Calculated properties

Sc2MgH2 (#139) | r²SCAN | ε2^inter(0.5 eV): 14 | ε2^inter(0.75 eV): 17 | ε2^inter(1 eV): 14 | ε2^inter(1.25 eV): 20 | ε2^inter(1.5 eV): 21 | ε2^inter(2 eV): 17
Sc2TeSe (#187) | r²SCAN | ε2^inter(0.5 eV): 46 | ε2^inter(0.75 eV): 25 | ε2^inter(1 eV): 19 | ε2^inter(1.25 eV): 14 | ε2^inter(1.5 eV): 11 | ε2^inter(2 eV): 4.7
LaYSbTe (#160) | r2SCAN+rVV10 | ε2^inter(0.5 eV): 2.9 | ε2^inter(0.75 eV): 1.1 | ε2^inter(1 eV): 0.54 | ε2^inter(1.25 eV): 0.55 | ε2^inter(1.5 eV): 1.1 | ε2^inter(2 eV): 4.5
MnFeCoAl (#216) | r²SCAN | ε2^inter(0.5 eV): 30 | ε2^inter(0.75 eV): 7.2 | ε2^inter(1 eV): 17 | ε2^inter(1.25 eV): 25 | ε2^inter(1.5 eV): 30 | ε2^inter(2 eV): 26